Simulation summary

CeGdSi2Br2 (P3m1) by r2SCAN+rVV10 → energy above hull 12 meV/atom, cohesive energy 4.92 eV/atom, states at Fermi level 0.30 per eV per atom, unenhanced Sommerfeld coefficient 4.20 mJ/(mol K²), density 5.53 g/cm³
europium(II) thiocyanate (Eu(SCN)2) (C2/c, no. 15) by r2SCAN → vibrational entropy (50 K) 25.2 J/(mol K), vibrational entropy (100 K) 68.6 J/(mol K), vibrational entropy (200 K) 135.8 J/(mol K), vibrational entropy (298 K) 184.8 J/(mol K), vibrational entropy (600 K) 284.2 J/(mol K), vibrational entropy (1000 K) 364.7 J/(mol K)
Sc3FeB7 (Cmcm) by r2SCAN → energy above hull 15 meV/atom, cohesive energy 6.25 eV/atom, states at Fermi level 0.24 per eV per atom, unenhanced Sommerfeld coefficient 6.4 mJ/(mol K²), density 4.15 g/cm³
CeFeSi (P4/nmm, no. 129) by r2SCAN → cohesive energy 4.91 eV/atom, states at Fermi level 0.92 per eV per atom, unenhanced Sommerfeld coefficient 6.54 mJ/(mol K²), density 6.58 g/cm³
amorphous Hf0.78Mg0.22O1.78 by r2SCAN+rVV10 (remark: a learned potential made the glass) → vibrational entropy at 300 K 2.37 k_B per atom, zero-point energy 68.1 meV/atom
amorphous As0.34Te0.66 by r2SCAN+rVV10 (remark: a learned potential made the glass) → vibrational entropy at 300 K 5.77 k_B per atom, zero-point energy 19.7 meV/atom
Pd3Al7 (Im-3m, no. 229) by r2SCAN → energy above hull 51 meV/atom, cohesive energy 4.30 eV/atom, states at Fermi level 0.25 per eV per atom, unenhanced Sommerfeld coefficient 5.8 mJ/(mol K²), density 5.09 g/cm³
ZrCo2As2 (I4/mmm, no. 139) by PBEsol+DMFT → electronic heat capacity coefficient γ 32.665 mJ/(mol K²)
VRu3 (Pm-3m, no. 221) by PBEsol+DMFT → electronic heat capacity coefficient γ 12.476 mJ/(mol K²)
Mg3Ni20B6 (Fm-3m, no. 225) by r2SCAN, harmonic, at constant volume → harmonic heat capacity at 298 K by r2SCAN 612 J/(mol K)
CaZnPF (P4/nmm) by r2SCAN → vibrational entropy (50 K) 8.0 J/(mol K), vibrational entropy (100 K) 31.2 J/(mol K), vibrational entropy (200 K) 77.6 J/(mol K), vibrational entropy (298 K) 112.4 J/(mol K), vibrational entropy (600 K) 178.4 J/(mol K), vibrational entropy (1000 K) 228.4 J/(mol K)
TiZn2 (P-62m) by PBEsol+DMFT → electronic heat capacity coefficient γ 5.196 mJ/(mol K²)
Ag4CdGe2S7 (Cc, no. 9) by r2SCAN+rVV10, harmonic, at constant volume → harmonic heat capacity at 298 K by r2SCAN 319 J/(mol K)
Cr4V2O9 (P-3c1, no. 165) by r2SCAN+U → isochoric heat capacity (50 K) 14 J/(mol K), isochoric heat capacity (100 K) 70 J/(mol K), isochoric heat capacity (200 K) 198 J/(mol K), isochoric heat capacity (298 K) 270 J/(mol K), isochoric heat capacity (600 K) 342 J/(mol K), isochoric heat capacity (1000 K) 363 J/(mol K)
Ti6MoZn5 (Cmmm, no. 65) by r2SCAN → energy above hull 12 meV/atom, cohesive energy 3.66 eV/atom, states at Fermi level 0.81 per eV per atom, unenhanced Sommerfeld coefficient 22.9 mJ/(mol K²), density 6.40 g/cm³
Ni2SSe3 (C2/m) by PBEsol+DMFT → electronic heat capacity coefficient γ 6.984 mJ/(mol K²)